Calculated properties

| Crystal | Space group | Functional | Result |
|---|---|---|---|
| Ba4ZrTiSn2O12 | I4/mmm, tetragonal | PET-OMAD-S+D3(BJ) (machine-learned potential) | volume of the conventional unit cell 540.9 Å³; number of formula units Z 2 |
| ZrTaTiSi6 | P2, monoclinic | SCAN | unit cell volume 134.3 Å³; number of atoms in the cell 9 |
| FeSeBr | Pmn21 | r²SCAN+rVV10 | volume of the unit cell (6 atoms) 160.2 Å³; volume per atom 26.70 Å³ |
| Fe2Mo2O10H3 | P-1, triclinic | r²SCAN+U | cell volume V (17 atoms) 207.2 Å³; volume per atom 12.19 Å³ |